DFT results

compound; functional; remark; n-type Schottky barrier height [eV]; p-type Schottky barrier height [eV]
PtIn2 on 4H-SiC(000-1); r2SCAN with HSE06 band edges; this method failed its lab check; 1.64; 1.50